Q: What does r²SCAN give for Zr2MnGe2 [P4/mbm]?
A: The calculated E_gap is 0.00 eV.